| Compound | Symmetry | Functional | Result |
|---|---|---|---|
| triclinic HfPbGeSiO8 | P-1, no. 2 | LDA | cell volume 127.4 Å³; number of atoms in the cell 12 |
| L12 VCo3 | - | PBEsol | volume of the unit cell (4 atoms) 41.64 Å³ |
| Cu2HgBr2I2 | P1 | WC | volume of the unit cell 206.2 Å³; number of formula units Z 1; volume per atom 29.45 Å³ |
| hexagonal LaRu3GeSi | P-6c2, no. 188 | PBEsol | volume of the conventional unit cell 200.0 Å³; number of atoms in the cell 12 |